the study of doping limits (r2SCAN+rVV10, against HSE06's band edges) predicts that Ba2HoInTe5 (Cmc21) has a p-type doping limit above the valence-band top of -0.22 eV and a n-type doping limit below the conduction-band bottom of -0.19 eV.